Simulation summary

La4PdAl (P21/m) / DFT (r2SCAN) / interband ε2 (0.5 eV): 78 / interband ε2 (0.75 eV): 55 / interband ε2 (1 eV): 41 / interband ε2 (1.25 eV): 36 / interband ε2 (1.5 eV): 34 / interband ε2 (2 eV): 22